First-principles data

crystal, space group, method, result
D022 titanium trialuminide, -, r²SCAN, unit cell volume 125.2 Å³; number of formula units Z 2
V₈MoWAl₂, No. 139, HISS, conventional cell volume 327.8 Å³; number of atoms in the cell 24
Ti₃SnO₈, No. 215, revTPSS, unit cell volume (12 atoms) 119.3 Å³
CdV₂O₆ (cadmium metavanadate), No. 60, r²SCAN, unit cell volume (Z = 4) 398.2 Å³
Bi2Pt2O7, Fd-3m, r²SCAN, conventional cell volume 1133 Å³; number of formula units Z 8; volume per atom 12.87 Å³
CdS (cadmium sulfide), No. 194, PET-OMAD-S (machine-learned potential), unit cell volume 80.13 Å³; number of atoms in the cell 4
CsRbAu₂Se₂, No. 38, optB88-vdW, unit cell volume (12 atoms) 403.4 Å³
Cs₂PoBr₆, No. 225, PET-MAD-S 1.6 (machine-learned potential), unit-cell volume (Z = 4) 1370 Å³
TiSn₂S₄Se₂, No. 164, PBE+D3(BJ), conventional cell volume 198.7 Å³; number of atoms in the cell 9
Li₂LuBiS₄, No. 12, SevenNet-l3i5+D3(BJ) (machine-learned potential), unit cell volume 313.6 Å³; number of formula units Z 2
AgCOBr, No. 31, PET-OMAD-S+D3(BJ) (machine-learned potential), unit cell volume 164.4 Å³; number of atoms in the cell 8
BiP7, P213, HSE, cell volume V 1013 Å³; number of formula units Z 4
Ta₂MoN, No. 11, r²SCAN, volume of the conventional unit cell (Z = 18) 1007 Å³
ScHfTc₂, No. 225, r²SCAN, conventional cell volume (16 atoms) 271.4 Å³
Sb₂SeSTe, No. 10, DFT-LDA, cell volume 263.8 Å³; number of formula units Z 2
zinc-blende GaSb, F-43m, RPBE, unit cell volume 253.2 Å³; number of formula units Z 4; volume per atom 31.65 Å³